Calculated properties

r²SCAN+rVV10 predicts that palladium diselenide in P2_1/c, monoclinic has a hole mass (at 17° from the normal to the bc plane) of 0.30 m_e, a hole mass (at 17° from c) of 2.6 m_e and a hole mass (along b) of 4.7 m_e.